Calculated properties

r2SCAN+U+rVV10 predicts that CsMgMnCl6 [C2] has a ΔE_f of -1.79 eV per atom. r2SCAN+U+rVV10 gives alpha-cobalt(II) iodide [P-3m1] (at T = 300 K) a size of cubic forces relative to harmonic forces in per cent for classical thermal motion of 22, a four-phonon scattering as a percentage of all scattering of heat-carrying phonons of 9 and a percentage of lattice thermal conductivity from wave-like tunnelling of 3. vdW-DF-cx predicts that Zn4RuPt5 [P4/mmm] has a computed band gap of 0.00 eV. r2SCAN meta-GGA predicts that PdAl2 [Fm-3m] (+3.6% biaxial strain in the (001) plane, other dimensions held) has a computed band gap of 0.00 eV.